C4H10O3Se3 in P1 was studied in r2SCAN+D4, where its unit cell volume (20 atoms) equals 236.8 Å³.

Within DFT (PBEsol), Ru2CoSn in P4/mmm is found to have a unit cell volume (4 atoms) of 56.97 Å³ and a volume per atom of 14.24 Å³.

BAlPSb in R3m was studied in LAK, where its unit cell volume (hexagonal axes, Z = 3) equals 240.9 Å³.

CdZnSeTe in P3m1 was studied in DFT (PBEsol), where its unit cell volume equals 224.0 Å³, its number of formula units Z equals 2 and its volume per atom equals 28.00 Å³.

Within vdW-DF-cx, Be4TeSe3 in R3m is found to have a unit cell volume (hexagonal axes) of 443.5 Å³, a number of formula units Z of 3 and a volume per atom of 18.48 Å³.

La3Cd2Sn2 in Immm was studied in DFT (PBEsol), where its unit cell volume (14 atoms) equals 413.7 Å³.

Within DFT (r2SCAN), SrYCuSe2S in Cmcm is found to have a unit cell volume (24 atoms) of 558.7 Å³.

La5RhTe4 in P63/mmc was studied in r2SCAN+rVV10, where its unit cell volume (Z = 2) equals 645.2 Å³.

SnMo2CGe2 in I-4m2 was studied in DFT (r2SCAN), where its unit cell volume equals 233.4 Å³ and its number of formula units Z equals 2.

Within DFT (r2SCAN), CaMnF6 in R-3 is found to have a unit cell volume (hexagonal axes, Z = 3) of 332.4 Å³ and a volume per atom of 13.85 Å³.

Al4NP2As in Pmm2 was studied in GFN1-xTB (tight binding), where its unit cell volume (8 atoms) equals 151.1 Å³.

Within r2SCAN+rVV10, C13H15CuN3O5 in Pc is found to have a unit cell volume of 696.3 Å³ and a number of atoms in the cell of 74.